{"compound": "orthorhombic Re5In", "space_group": "Cmmm, No. 65", "method": "MS-B86bl", "volume of the conventional unit cell [Å³]": 184.0, "number of formula units Z": 2}
{"compound": "wurtzite GaAs", "space_group": "P63mc, No. 186", "method": "PBE+D3(BJ)", "volume of the conventional unit cell [Å³]": 91.88, "number of atoms in the cell": 4}
{"compound": "tetragonal CaIn4Zn2", "space_group": "I4/mmm, No. 139", "method": "HSE", "volume of the conventional unit cell [Å³]": 334.8, "number of formula units Z": 2}
{"compound": "orthorhombic BaSrRhH5", "space_group": "Imm2, No. 44", "method": "r²SCAN", "volume of the conventional unit cell [Å³]": 240.5, "number of formula units Z": 2, "volume per atom [Å³]": 15.03}
{"compound": "tetragonal VMn2", "space_group": "I4/mmm, No. 139", "method": "r²SCAN", "volume of the conventional unit cell (6 atoms) [Å³]": 83.94}
{"compound": "monoclinic VSbO4", "space_group": "C2, No. 5", "method": "r²SCAN", "volume of the conventional unit cell (24 atoms) [Å³]": 299.8}
{"compound": "hexagonal MgAu2Al", "space_group": "P63/mmc, No. 194", "method": "BLYP", "volume of the conventional unit cell [Å³]": 153.9, "number of atoms in the cell": 8}
{"compound": "8H-ZnS", "method": "LDA", "volume of the conventional unit cell [Å³]": 303.3, "number of atoms in the cell": 16}